Ca₂CoNi₃ (C2/m), uniaxial [010] strain of +2.4% by PBEsol+DMFT => calculated band gap 0.00 eV